First-principles data

compound, symmetry, functional, result
bismuth platinum iodide (BiPtI), P4/nmm, r2SCAN+rVV10, magnetic moment 0.0 μB per atom
La₄Sb₃Se, P2/c, r2SCAN+rVV10, ⟨V_Bader⟩(La) 24.3 Å3; ⟨V_Bader⟩(Sb) 43.9 Å3; ⟨V_Bader⟩(Se) 36.4 Å3